Within r2SCAN+U, MgNiFeGaO₅ (space group Cm, no. 8) is found to have a calculated smallest valence-to-conduction band separation at the same k-point of 1.83 eV. Within HSE, InMo₂O₇F (space group P2/c, no. 13) is found to have a calculated smallest valence-to-conduction band separation at the same k-point of 4.40 eV and a calculated Eg (with SOC) of 3.85 eV. Within HSE, GaCr(BO₃)₂ (space group R3̄, no. 148) is found to have a calculated smallest valence-to-conduction band separation at the same k-point of 5.09 eV. Within an optimally tuned hybrid with spin-orbit coupling, rhombohedral CsGeCl₃ (space group R3m, no. 160) (on the r2SCAN+rVV10 structure) is found to have a calculated smallest valence-to-conduction band separation at the same k-point of 3.33 eV. Within HSE, Ca2SnO4 (space group P42/ncm) is found to have a calculated smallest valence-to-conduction band separation at the same k-point of 4.80 eV, a calculated Eg (with SOC) of 4.77 eV and a calculated lowest direct energy gap with spin–orbit effects of 4.80 eV. Measurements on Ca2SnO4 (Pbam) find a band gap of 5.05 eV. Within HSE, C2H7AsO2 (space group C2/c) is found to have a calculated smallest valence-to-conduction band separation at the same k-point of 6.53 eV and a calculated Eg (with SOC) of 6.53 eV. Within HSE, KAg₂ZrF₈ (space group P1̄, no. 2) is found to have a calculated smallest valence-to-conduction band separation at the same k-point of 1.22 eV. Within HSE, TaO2I (space group Cmcm) is found to have a calculated smallest valence-to-conduction band separation at the same k-point of 1.85 eV, a calculated Eg (with SOC) of 1.52 eV and a calculated lowest direct energy gap with spin–orbit effects of 1.68 eV. Ag3Cd2Cl8 (space group C2/m) was studied in HSE, where its calculated smallest valence-to-conduction band separation at the same k-point equals 0.69 eV. Ra₂CaPuO₆ (space group C2/m, no. 12) was studied in HSE, where its calculated smallest valence-to-conduction band separation at the same k-point equals 2.71 eV. PbCuAsS₃ (space group Pmn2₁, no. 31) (on the r2SCAN structure) was studied in an optimally tuned hybrid with spin-orbit coupling, where its calculated smallest valence-to-conduction band separation at the same k-point equals 1.40 eV. Experiment gives it a band gap of 1.33 eV (295 K). Within HSE, Na2AgUS4 (space group P2/m) is found to have a calculated smallest valence-to-conduction band separation at the same k-point of 1.28 eV. ErScS₃ (space group Pnma, no. 62) was studied in HSE (remark: 4f levels left out), where its calculated smallest valence-to-conduction band separation at the same k-point equals 2.96 eV. Within r²SCAN, Fr₂RuO₂F₄ (space group C2/m, no. 12) is found to have a calculated smallest valence-to-conduction band separation at the same k-point of 1.40 eV, a calculated Eg (with SOC) of 1.39 eV and a calculated lowest direct energy gap with spin–orbit effects of 1.41 eV. CuP₄N₇ (space group Pmn2₁, no. 31) was studied in r²SCAN, where its calculated smallest valence-to-conduction band separation at the same k-point equals 3.20 eV. Ba₂ScAlTe₅ (space group Cmc2₁, no. 36) was studied in r2SCAN+rVV10, where its calculated smallest valence-to-conduction band separation at the same k-point equals 1.37 eV and its calculated Eg (with SOC) equals 0.99 eV.